Calculated properties

Within r²SCAN, LaY2Ni (#123) is found to have a nickel electric field gradient (EFG) asymmetry parameter of 0.00, an abs(C_Q) for Ni of 6.93 MHz and a highest pure quadrupole resonance frequency of nickel of 3.47 MHz.

Rb2LiAgF6 (#225) was studied in r²SCAN, where its silver electric field gradient (EFG) asymmetry parameter equals 0.00, its zz component of the F electric-field-gradient tensor in its principal axis system equals 14.6 ×10²¹ V/m² and its fluorine electric field gradient (EFG) asymmetry parameter equals 0.00.

Within r²SCAN, HfCoPt2 (#139) is found to have a hafnium electric field gradient (EFG) asymmetry parameter of 0.00, a zz component of the Co electric-field-gradient tensor in its principal axis system of -3.76 ×10²¹ V/m² and a cobalt electric field gradient (EFG) asymmetry parameter of 0.00.

Within r²SCAN, CdZn3S4 (#215) is found to have a sulfur electric field gradient (EFG) asymmetry parameter of 0.00, an abs(C_Q) for S of 2.93 MHz and a highest pure quadrupole resonance frequency of sulfur of 1.47 MHz.

Within r²SCAN, SrHg2 (#74) is found to have a strontium electric field gradient (EFG) asymmetry parameter of 0.95, an abs(C_Q) for Sr of 1.48 MHz and a highest pure quadrupole resonance frequency of strontium of 0.228 MHz.

spinel cadmium chromium sulfide (#227) was studied in r²SCAN, where its sulfur electric field gradient (EFG) asymmetry parameter equals 0.00, its abs(C_Q) for S equals 3.60 MHz and its highest pure quadrupole resonance frequency of sulfur equals 1.80 MHz.

Within r²SCAN, CaLaMg (#129) is found to have a calcium electric field gradient (EFG) asymmetry parameter of 0.00, a zz component of the La electric-field-gradient tensor in its principal axis system of 2.53 ×10²¹ V/m² and a lanthanum electric field gradient (EFG) asymmetry parameter of 0.00.

BaPt6Ga12 (#166) was studied in r²SCAN, where its barium electric field gradient (EFG) asymmetry parameter equals 0.00.

PuIr3B2 (#191) was studied in r²SCAN, where its boron electric field gradient (EFG) asymmetry parameter equals 0.02.

CaCu3Cr2Sb2O12 (#201) was studied in r2SCAN+U, where its chromium electric field gradient (EFG) asymmetry parameter equals 0.00, its abs(C_Q) for Cr equals 2.88 MHz, its highest pure quadrupole resonance frequency of chromium equals 1.44 MHz, its zz component of the Sb electric-field-gradient tensor in its principal axis system equals -1.57 ×10²¹ V/m², its antimony electric field gradient (EFG) asymmetry parameter equals 0.00 and its abs(C_Q) for Sb equals 20.6 MHz.

Within r²SCAN, spinel cadmium indate is found to have an oxygen electric field gradient (EFG) asymmetry parameter of 0.00, an abs(C_Q) for O of 0.879 MHz and a highest pure quadrupole resonance frequency of oxygen of 0.264 MHz.

HfPt6Sn (#123) was studied in r²SCAN, where its hafnium electric field gradient (EFG) asymmetry parameter equals 0.00, its zz component of the Sn electric-field-gradient tensor in its principal axis system equals 2.38 ×10²¹ V/m² and its tin electric field gradient (EFG) asymmetry parameter equals 0.00.